According to HSE06, Na₂PuSbSe₄ (P2/m, monoclinic) has a computed min. direct gap of 1.69 eV.